DFT results

Task: estimate the HSE06 + spin-orbit coupling result for holes in LaPdP (space group P63/mmc).
Answer: absolute Seebeck coefficient S(T = 300 K) at doping level N = 1e+18 cm⁻³ -7 uV/K, absolute Seebeck coefficient S(T = 300 K) at doping level N = 1e+19 cm⁻³ -7 uV/K, absolute Seebeck coefficient S(T = 300 K) at doping level N = 1e+20 cm⁻³ -6 uV/K and absolute Seebeck coefficient S(T = 300 K) at doping level N = 1e+21 cm⁻³ 13 uV/K

Q: What does r²SCAN + spin-orbit coupling give for holes in BaNiC2 (space group Amm2, No. 38) (remark: The undoped crystal's own electrons and holes change the coefficient by 10 μV/K or more up to 10¹⁸ per cm³ at 300 K, up to 10²⁰ at 600 K and up to 10²⁰ at 900 K, and the second set's often at heavier doping and lower temperature too. Those values, of which some even have their sign reversed, hang on the gap, and on giving electrons and holes the same relaxation time. r2SCAN usually makes a gap too narrow. HSE06 gives these bands a gap of 0.77 eV)?
A: The absolute Seebeck coefficient S(T = 300 K) at doping level N = 1e+18 cm⁻³ is 538 uV/K, the absolute Seebeck coefficient S(T = 300 K) at doping level N = 1e+19 cm⁻³ is 359 uV/K, the absolute Seebeck coefficient S(T = 300 K) at doping level N = 1e+20 cm⁻³ is 180 uV/K and the absolute Seebeck coefficient S(T = 300 K) at doping level N = 1e+21 cm⁻³ is 77 uV/K.

Q: What does r²SCAN + spin-orbit coupling give for electrons in Ba2BiInS5 (space group Cmc2_1, No. 36)?
A: The absolute Seebeck coefficient S(T = 300 K) at doping level N = 1e+18 cm⁻³ is -574 uV/K, the absolute Seebeck coefficient S(T = 300 K) at doping level N = 1e+19 cm⁻³ is -376 uV/K, the absolute Seebeck coefficient S(T = 300 K) at doping level N = 1e+20 cm⁻³ is -181 uV/K and the absolute Seebeck coefficient S(T = 300 K) at doping level N = 1e+21 cm⁻³ is -32 uV/K.

Q: What does HSE06 + spin-orbit coupling give for electrons in Ba3Y2WO9 (space group P-3m1, No. 164)?
A: The absolute Seebeck coefficient S(T = 300 K) at doping level N = 1e+18 cm⁻³ is -556 uV/K, the absolute Seebeck coefficient S(T = 300 K) at doping level N = 1e+19 cm⁻³ is -365 uV/K, the absolute Seebeck coefficient S(T = 300 K) at doping level N = 1e+20 cm⁻³ is -221 uV/K and the absolute Seebeck coefficient S(T = 300 K) at doping level N = 1e+21 cm⁻³ is -108 uV/K.